According to r2SCAN meta-GGA, TlLiCs2F6 [Fm-3m, cubic] has a density of 5.83 g/cm³, an energy above competing phases of 19 meV/atom and a cohesive energy of 3.71 eV/atom. According to r2SCAN meta-GGA, Au2Zr [P6/mmm, hexagonal] has a states at the Fermi level per eV per atom of its element (Zr 4d) of 1.06 and a states at the Fermi level per eV per atom of its element (Au 5d) of 0.074. At the Stillinger-Weber (force field) level, Zn3Cd3S2Te4 [P3m1, trigonal] shows a lowest optical phonon at the zone centre (negative if imaginary) of 30.63 cm⁻¹. At the r2SCAN meta-GGA level, Re3YbO12 [P63/m, hexagonal] shows an electrons per atom (filled shells, O 2p) of 4.7 and a band centre from the valence band top (filled shells, O 2p) of -1.98 eV. According to r²SCAN+rVV10 with HSE06 band edges, Ir(111) on YVO4(100) (zircon structure) has an electron barrier of 0.86 eV. According to r2SCAN meta-GGA, Ni5Si (10-10) [P-62m, hexagonal] (film thickness 7.3 Å) has a mean distance to the nearest neighbour of 2.367 Å, a distance between the film's outermost nuclei of 5.995 Å and a shortest distance between two atoms of 2.337 Å. At the r2SCAN meta-GGA level, NiCaBaSbO6 [F-43m, cubic] shows a density of 6.188 g/cm³, a mean distance to the nearest neighbour of 2.117 Å, a lattice constant a of 7.869 Å, a mean distance from Ba to its 12 nearest neighbours of 2.782 Å and a mean distance from Ca to its 12 nearest neighbours of 2.782 Å. According to vdW-DF-cx, ZnSr2Si3 [Cm, monoclinic] (remark: doubtful: it includes the strain energy of another functional's geometry) has a formation energy of -0.4 eV per atom. At the r2SCAN meta-GGA level, ScHo3O6 [R-3, rhombohedral] (evaluated at temperature T = 300 K) shows a frequency below which heat is carried (50%) of 55 cm-1 and a frequency below which heat is carried (90%) of 105 cm-1. At the r²SCAN+D3(BJ) level, Y2S2Se [R-3m, rhombohedral] (at the lattice parameters of Bi2S2Se) shows a shear modulus (Hill average) of 13.82 GPa, a Young's modulus (Hill average) of 35.00 GPa, an elastic constant C11 of 95.93 GPa, an elastic constant C12 of 26.82 GPa and an elastic constant C13 of 5.98 GPa. At the r²SCAN with HSE06 band edges level, the B_Al defect in alpha-Al2O3 [R-3c, rhombohedral] (at the defect's most favorable μ limit) shows a formation energy with Fermi level at valence band top (charge 0) of 2.17 eV, a formation energy with Fermi level at valence band top (charge -1) of 9.20 eV and a formation energy with Fermi level at valence band top (charge -2) of 16.37 eV. According to r2SCAN meta-GGA, ZnSm2Si [P4/mmm, tetragonal] (remark: doubtful) has a density of states within about 0.2 eV of the Fermi level of 1.747 states/eV per atom.